First-principles data

GGA-PBEsol gives BeAg2SnS4 in No. 121 (remark: doubtful: the gap is so narrow that the bands may be inverted) a mean electron mass of 0.09 electron masses.

r²SCAN gives RbTlBe2F8 in No. 12 a mean electron mass of 1.60 electron masses.

r2SCAN+rVV10 predicts that TlScGeSe3 in No. 11 has a mean electron mass of 0.67 electron masses.

GGA-PBEsol gives ScTaO4 in P21 (+1.5% shear strain between [100] and [010]) a mean electron mass of 1.95 electron masses.

rev-vdW-DF2 gives In4Ga2Se5S in P3m1 (-2.4% uniaxial strain along [1-100]) a mean electron mass of 0.08 electron masses.

r2SCAN+U predicts that FeVMoO7 in P-1 has a mean electron mass of 7.30 electron masses.

r²SCAN predicts that Lu3AlO6 in No. 36 has a mean electron mass of 0.43 electron masses.

r2SCAN+rVV10 predicts that C4H6N2O4S in No. 2 has a mean electron mass of 3.10 electron masses.

AM05 predicts that Ca2AlNbO6 in No. 225 has a mean electron mass of 0.79 electron masses.

r²SCAN gives Ba2Si5N8 in Pmn21 a mean electron mass of 1.30 electron masses.

r²SCAN gives HgZn2Te3 in No. 5 a mean electron mass of 0.21 electron masses.

GGA-PBEsol gives Cd5BeS3Se3 in No. 156 a mean electron mass of 0.11 electron masses.

r²SCAN gives Fr2TlInF6 in No. 225 a mean electron mass of 0.91 electron masses.

r²SCAN gives Pb2LaSbO6 in R-3 a mean electron mass of 0.47 electron masses.

r2SCAN+rVV10 predicts that C15H9Br2NO3 in No. 2 has a mean electron mass of 9.20 electron masses.

r²SCAN gives NaBa2AgH6 in No. 225 a mean electron mass of 0.54 electron masses.

r2SCAN+rVV10 gives C15H12BF4N3O in No. 2 a mean electron mass of 4.60 electron masses.

r²SCAN gives Mg3Cd2HgSe6 in No. 156 (2 GPa) a mean electron mass of 0.14 electron masses.

r²SCAN predicts that BaHSeBr in No. 186 has a mean electron mass of 0.77 electron masses.

r2SCAN+U gives Co2F5 in No. 2 a mean electron mass of 14.00 electron masses.

r2SCAN+rVV10 gives C7H11NO7 in No. 4 a mean electron mass of 41.00 electron masses.

r²SCAN gives rhombohedral BFO in No. 161 (remark: doubtful) a mean electron mass of 4.26 electron masses.

r2SCAN+U predicts that SnV2(P2O7)2 in No. 1 has a mean electron mass of 16.00 electron masses.

r2SCAN+U gives Ba2W3O10 in No. 12 a mean electron mass of 2.20 electron masses.